Calculated properties

At the rev-vdW-DF2 level, the (11-20) surface of InGa3BP5 (space group R3m) (7.6 Å film) shows a conduction band minimum below the vacuum level of 4.28 eV. At the DFT-HSE06 level, a (10-14) slab of SrNi(SeO4)2 (space group R-3) (O termination above O and O, from the bulk band edges) shows a conduction band minimum below the vacuum level of 3.72 eV. At the DFT-HSE06 level, the (100) surface of C10H8CoN8O2 (space group P-1) (ending in half a plane of O2H2 over half a plane of H, CNH2 (out of C2N2H2), half a plane of C, H, CN (out of C2N2H2), half a plane of H, H, half a plane of O2H2 and N, from the bulk band edges) shows a conduction band minimum below the vacuum level of 3.50 eV. At the r2SCAN+rVV10 level, a (001) slab of Ga2AlAsSe3 (space group Cm) (half a layer of Ga termination above Se, from the bulk band edges) shows a conduction band minimum below the vacuum level of 4.41 eV. At the DFT-r2SCAN level, a (10-14) slab of Pb3(AsO4)2 (space group R-3m) (O termination above 2 O, As and Pb, from the bulk band edges) shows a conduction band minimum below the vacuum level of 3.81 eV. According to DFT-r2SCAN, a (11-20) slab of BaGe7P12 (space group R-3) (Ge termination above P, from the bulk band edges) has a conduction band minimum below the vacuum level of 3.66 eV. According to DFT-r2SCAN, a (110) slab of CuCo4GaS8 (space group F-43m) (half a layer of S termination above 2 Co, from the bulk band edges) has a conduction band minimum below the vacuum level of 5.02 eV. At the DFT-HSE06 level, a (10-1) slab of monoclinic Bi2O3 (Bi (out of BiO) termination above O (out of BiO) and Bi, from the bulk band edges) shows a conduction band minimum below the vacuum level of 1.98 eV. According to DFT-PBEsol, a (010) slab of ordered Cs0.4Li0.6Br (space group C2/m) (film 8.7 angstroms in thickness) has a conduction band minimum below the vacuum level of 1.77 eV. According to DFT-HSE06, a (001) slab of SrZrSe3 (space group Pnma) (Se termination above Sr, from the bulk band edges) has a conduction band minimum below the vacuum level of 4.27 eV. According to DFT-r2SCAN, the (110) surface of antifluorite Li2S (space group Fm-3m) (22.1 Å film) has a conduction band minimum below the vacuum level of 1.74 eV. At the DFT-r2SCAN level, a (201) slab of Sr6Sc2Al4O15 (space group C2) (O (out of SrAlO) termination above SrAl (out of SrAlO) and O, from the bulk band edges) shows a conduction band minimum below the vacuum level of 2.38 eV. At the DFT-HSE06 level, a (10-2) slab of Mn3(PO4)2 (space group P21/c) (O termination above MnO, from the bulk band edges) shows a conduction band minimum below the vacuum level of 2.62 eV. At the DFT-r2SCAN level, a (100) slab of Hf3Sn2S8 (space group C2/m) (Sn termination above 4 S, from the bulk band edges) shows a conduction band minimum below the vacuum level of 4.15 eV. At the DFT-HSE06 level, a (11-20) slab of BaSrNCl (space group R3m) (film 7.9 angstroms in thickness) shows a conduction band minimum below the vacuum level of 1.12 eV. At the DFT-HSE06 level, a (110) slab of BeS (space group P42/mnm) (half a layer of Be2S2 termination above Be, from the bulk band edges) shows a conduction band minimum below the vacuum level of 2.75 eV.